DFT results

| formula | space group | functional | result |
|---|---|---|---|
| Al4NP2Sb | #25 | DFT-PBEsol | cell volume (Z = 1) 151.8 Å³; volume per atom 18.97 Å³ |
| Ti12Li2O25 | #1 | hybrid DFT (HSE06) | cell volume 964.9 Å³; number of formula units Z 2 |
| Al3CuCo | #107 | CHGNet 0.3.0 (machine-learned potential) | cell volume V (Z = 2) 132.2 Å³; volume per atom 13.22 Å³ |
| Hg2CuTi-type GaFeTi2 | - | PET-OMat-S (machine-learned potential) | cell volume V (16 atoms) 228.0 Å³; volume per atom 14.25 Å³ |
| HgCdZn2S3Se | #6 | hybrid DFT (HSE06) | cell volume 187.8 Å³; number of formula units Z 1; volume per atom 23.47 Å³ |
| LiZnB2 | P-6m2 | SevenNet-l3i5 (machine-learned potential) | unit cell volume (Z = 1) 41.10 Å³; volume per atom 10.28 Å³ |
| Zn6O11B3H | #161 | DFT (r2SCAN) | unit cell volume (hexagonal axes, Z = 6) 1506 Å³ |
| chalcopyrite ZnSnAs2 | I-42d | DFT-PBE | volume of the unit cell (Z = 4) 421.3 Å³ |